{"compound": "In2B2AsP3", "space_group": "Fmm2", "method": "PBE", "average distance from P to its 2 nearest neighbors [Å]": 2.077}